Computed values

## LiRhPtAl [F-43m]
PBEsol results
unit-cell volume (16 atoms): 203.5 Å³